At the MACE-MPA-0 (machine-learned potential) level, SrCu<sub>5</sub> [F-43m] shows a conventional cell volume (24 atoms) of 380.7 Å³ and a volume per atom of 15.86 Å³.
According to r2SCAN+U, MnHfO<sub>3</sub> [R3c] has a conventional cell volume (hexagonal axes) of 361.5 Å³ and a number of atoms in the cell of 30.
According to PET-MAD-S 1.6+D3(BJ) (machine-learned potential), cadmium dichloride (CdCl<sub>2</sub>) [R-3m] has a conventional cell volume (hexagonal axes) of 222.1 Å³ and a number of formula units Z of 3.
At the PBEsol level, SrZrO3 [Pnma] shows a conventional cell volume of 273.6 Å³ and a number of atoms in the cell of 20.
At the SevenNet-0 (machine-learned potential) level, NiCuAl<sub>2</sub> [P4/mmm] (remark: doubtful: it relaxed to a cell whose proportions differ from the given one's by over 8%) shows a conventional cell volume (Z = 1) of 51.03 Å³.
According to SevenNet-0 (machine-learned potential), Ba3CdV2O9 [P-3m1] has a conventional cell volume of 209.9 Å³ and a number of formula units Z of 1.
At the rigid-ion Morse (force field) level, Zr<sub>3</sub>GeO<sub>8</sub> [I-42m] shows a conventional cell volume of 265.9 Å³, a number of atoms in the cell of 24 and a volume per atom of 11.08 Å³.
At the PBEsol level, Y<sub>3</sub>Sc<sub>2</sub>Al<sub>2</sub>N<sub>7</sub> [I4/mmm] shows a conventional cell volume of 337.8 Å³ and a number of atoms in the cell of 28.
At the PBEsol level, LiLu2Pt [Fm-3m] shows a conventional cell volume (16 atoms) of 313.5 Å³ and a volume per atom of 19.59 Å³.
According to HISS, ordered PbSe<sub>0.5</sub>Te<sub>0.5</sub> [R3m] has a conventional cell volume (hexagonal axes, 24 atoms) of 1001 Å³.
According to PET-OMat-S (machine-learned potential), Ru<sub>11</sub>Ni [P-6m2] has a conventional cell volume of 162.9 Å³ and a number of atoms in the cell of 12.
According to LDA, Sn2SSe [Pmc21] has a conventional cell volume of 194.9 Å³ and a number of atoms in the cell of 8.